Computed values

PBEsol run on NdNb2Al4 (space group I4/mmm) (remark: doubtful) finished: volume of the conventional unit cell = 258.0 Å³, number of formula units Z = 2, volume per atom = 18.43 Å³
r²SCAN run on Rh2Sn (space group Pnma) finished: unit-cell volume = 189.1 Å³, number of atoms in the cell = 12
PET-OMat-S+D3(BJ) (machine-learned potential) run on AsSb3Se4Te2 (space group Pm) finished: unit cell volume (Z = 1) = 272.5 Å³
revTPSS run on TiNbWAl5 (space group P4/mmm) finished: unit cell volume (8 atoms) = 125.4 Å³, volume per atom = 15.67 Å³
r2SCAN+rVV10 run on FeTl3 (space group P42/mnm) finished: cell volume = 389.0 Å³, number of atoms in the cell = 16
PBEsol run on SiGeN2O (space group P21) finished: unit cell volume = 130.0 Å³, number of formula units Z = 2
PET-OMat-S (machine-learned potential) run on MoN3Ta2 (space group P-6m2) finished: volume of the unit cell (6 atoms) = 64.17 Å³, volume per atom = 10.70 Å³
r2SCAN+rVV10 run on GeSiTi (space group F222) finished: volume of the conventional unit cell = 354.8 Å³, number of atoms in the cell = 24
LDA run on SbVSe4 (space group P2/m) finished: cell volume = 132.3 Å³, number of atoms in the cell = 6
PBE run on AlO3Sc (space group Pnma) finished: cell volume V = 216.4 Å³, number of atoms in the cell = 20
r²SCAN run on wurtzite BeS finished: volume of the conventional unit cell = 57.98 Å³, number of atoms in the cell = 4, volume per atom = 14.49 Å³
SevenNet-0 (machine-learned potential) run on C4Hf2TiW (space group C2/m) finished: unit cell volume (16 atoms) = 182.2 Å³
PBEsol run on MgO3Zn2 (space group I-4m2) finished: conventional cell volume = 142.2 Å³, number of formula units Z = 2
PET-OMat-S (machine-learned potential) run on HgVZr (space group I4mm) finished: conventional cell volume (Z = 2) = 114.7 Å³
PBEsol run on PbS4Sr2 (space group P21/m) finished: unit-cell volume (14 atoms) = 374.5 Å³
r²SCAN run on Y2InGaAl4 (space group P4/mmm) finished: volume of the conventional unit cell = 160.1 Å³, number of formula units Z = 1, volume per atom = 20.02 Å³